At the DFT-r2SCAN level, Ca2TmPaO6 (space group R3) shows an electron density-of-states effective mass of 36 m₀, an electron effective density of states (Nc) at room temperature of 5.3e+21 cm⁻³, an energy offset of the second conduction band from the first of 0.54 eV, a hole mass of 2.1 m₀, a m*_DOS,h of 4.9 m₀ and a hole effective density of states (Nv) at room temperature of 2.8e+20 cm⁻³. At the DFT-r2SCAN level, bismuth copper oxysulfide (space group C222_1, orthorhombic) shows an electron density-of-states effective mass of 0.66 m₀, an electron effective density of states (Nc) at room temperature of 1.3e+19 cm⁻³, an energy offset of the second conduction band from the first of 0.21 eV, a hole mass of 1.7 m₀, a m*_DOS,h of 4.8 m₀ and a hole effective density of states (Nv) at room temperature of 2.7e+20 cm⁻³.